Simulation summary

Formula; Symmetry; System; experiment; Theory; Result
CuAlTe2; I-42d; -1.5% (100) biaxial strain; -; PBEsol; lowest optical phonon at the zone centre (negative if imaginary) 54.86 cm⁻¹
Ta2AlCo5; C222; +2.4% uniaxial strain along [100]; -; EAM (force field); lowest optical phonon at the zone centre (negative if imaginary) 62.33 cm⁻¹
rhombohedral KNbO3; R3m; -; KNbO3 (Amm2): electronic permittivity 4.69, refractive index 2.33 (at 633 nm), size of the birefringence 0.1478 (single crystal); PBEsol; "lowest optical phonon at the zone centre (negative if imaginary) 179.4 cm⁻¹; mean electronic relative permittivity 5.573; long-wavelength refractive index (mean over directions) 2.361; birefringence (extraordinary less ordinary index) -0.087"
Cu2HgSiSeS2Te; Cm; -; -; r2SCAN; lowest optical phonon at the zone centre (negative if imaginary) 21.40 cm⁻¹